First-principles data

Formula, Symmetry, Functional, Elastic compliance sum S11 + S12 at 0 K [1/TPa], 0 K compliance matrix element S13 [1/TPa], 0 K compliance matrix element S33 [1/TPa]
2H-gallium(III) arsenide, -, r2SCAN, 5.72, -0.96, 6.47
Ba3W2O9, R-3c, r2SCAN, 5.00, -1.30, 8.92
gallium(II) oxide, P4_12_12, r2SCAN, 7.17, -2.70, 6.80
Hf2Ge, I4/mcm, r2SCAN, 3.43, -1.05, 4.51
Ba2MgGe2O7, P-421m, r2SCAN, 7.25, -3.24, 11.1
Gd2Mo2O7, I4_1/a, r2SCAN+U, 2.97, -1.25, 4.30